{"formula": "CsAcW2O7", "sg": "P4/mmm", "xc": "r2SCAN+U", "energy separation to the next valence band of the same spin [eV]": 0.00}
{"formula": "cubic Cl8 Na6 Pd1", "sg": "Fm3̄m", "xc": "DFT (r2SCAN)", "energy separation to the next valence band of the same spin [eV]": 0.04}
{"formula": "monoclinic Mo3 Na1 O8", "sg": "C2/m", "xc": "r2SCAN+U", "energy separation to the next valence band of the same spin [eV]": 0.12}
{"formula": "orthorhombic Li1 O8 Pu2 Tl1", "sg": "Cmmm", "xc": "DFT (r2SCAN)", "energy separation to the next valence band of the same spin [eV]": 0.07}
{"formula": "trigonal Cr1 O6 Os1 Pb1", "sg": "P312", "xc": "DFT (r2SCAN)", "energy separation to the next valence band of the same spin [eV]": 0.10}
{"formula": "orthorhombic O4 Pa1 Rb1 V1", "sg": "Imma", "xc": "r2SCAN+U", "energy separation to the next valence band of the same spin [eV]": 0.06}
{"formula": "orthorhombic O8 Sr4 Ta1 V1", "sg": "Cmmm", "xc": "r2SCAN+U", "energy separation to the next valence band of the same spin [eV]": 0.14}
{"formula": "orthorhombic Ba2 Fe1 O5 Tl1", "sg": "Cmc2₁", "xc": "r2SCAN+U", "energy separation to the next valence band of the same spin [eV]": 0.00}
{"formula": "EuSi(PO4)2", "sg": "C2/m", "xc": "DFT (r2SCAN)", "energy separation to the next valence band of the same spin [eV]": 0.00}
{"formula": "tetragonal Ba1 Fe1 Pr2 S5", "sg": "I4/mcm", "xc": "DFT (r2SCAN)", "energy separation to the next valence band of the same spin [eV]": 0.04}
{"formula": "monoclinic Ba2 Co1 In1 O5", "sg": "P2₁", "xc": "r2SCAN+U", "energy separation to the next valence band of the same spin [eV]": 0.00}
{"formula": "trigonal Bi2 Gd1 Li2 Na1", "sg": "P3̄m1", "xc": "DFT (r2SCAN)", "energy separation to the next valence band of the same spin [eV]": 0.22}